According to r²SCAN, calcium metavanadate (CaV2O6) (No. 12) (-1% [010] uniaxial strain) has a longest Ca–neighbour distance in the first coordination sphere of 2.351 Å and a mean transverse normal strain of 0.523 %.